{"compound": "monoclinic ScBiLi₄O₆", "space_group": "C2, monoclinic", "method": "HSE06 hybrid DFT", "theoretical least direct gap [eV]": 3.81, "theoretical band gap with spin-orbit coupling [eV]": 3.67, "theoretical least direct gap with spin-orbit coupling [eV]": 3.84}